DFT results

Compound; Symmetry; Functional; Result
rosiaite-type nickel antimonate; -; DFT-PBEsol; unit cell volume (9 atoms) 101.8 Å³
CdAlBiTe; R3m; DFT (r2SCAN); "unit cell volume (hexagonal axes) 402.7 Å³; number of atoms in the cell 12"